{"formula": "pyrite-type SiN₂", "xc": "r2SCAN, quasi-harmonic to first order, at constant pressure, with the electrons' part, if any", "heat capacity at constant pressure at room temperature (r2SCAN) [J/(mol K)]": 35.4}
{"formula": "Zr6Ta2NbC2N7", "sg": "P63mc", "xc": "r2SCAN, quasi-harmonic to first order, at constant pressure, with the electrons' part, if any", "heat capacity at constant pressure at room temperature (r2SCAN) [J/(mol K)]": 355}